DFT results

BaCaCdP2 (space group Cmc2_1, #36) / HSE06 hybrid DFT / magnetic moment 0.00 μB per formula unit
V9W3Fe4Sb2 (space group Imm2, #44) / r2SCAN meta-GGA (remark: the magnetic order is undecided) / magnetic moment 0.00 μB/formula unit
FeNiO2 (space group Fd-3m, #227) / PW91 (remark: not the ground state) / net moment 4.15 μB/formula unit
LaPd2Ge3 (space group I4/mmm, #139) / revTPSS / magnetic moment 0.00 μB/formula unit
In5GaO8 (space group F-43m, #216) / r²SCAN+rVV10 / net moment per formula unit 0.00 μB
PbPd2O6 (space group P-31m, #162) / r²SCAN+rVV10 / net moment 0.00 μB/formula unit
Fe3Cd (space group Cmmm, #65) / rev-vdW-DF2 (remark: doubtful: a reported test of magnetic order or of stability may not show what is said of it; another spin order may be lower) / magnetic moment 7.15 μB per formula unit
MnRhPtSn (space group I-4m2, #119) / r2SCAN meta-GGA / net magnetic moment 4.4 μB/formula unit
Bi4O4Se3 (space group Cm, #8) / r²SCAN+rVV10 / total magnetic moment 0.00 μB/formula unit
Rh2CoSn (space group I4/mmm, #139) / PBEsol+SOC / net moment 2.20 μB/formula unit
K2PbTe2 (space group P2_1/c, #14) / r²SCAN+rVV10 / total magnetic moment per formula unit 0.00 μB
VReCl6 (space group P-1) / r²SCAN+U+rVV10 / magnetic moment 0.00 μB per formula unit
BaAg3Al2 (space group Cmcm, #63) / r2SCAN meta-GGA / magnetic moment 0.00 μB per formula unit
Sr4Hf3TiO12 (space group P-1, #2) / r2SCAN meta-GGA / total magnetic moment 0.00 μB per formula unit
Sc2Br3 (space group C2/m) / vdW-DF3-opt2 / total magnetic moment 0.00 μB/formula unit
Mo5P3 (space group P2_1/m, #11) / r²SCAN+rVV10 / total spin moment per formula unit 0.00 μB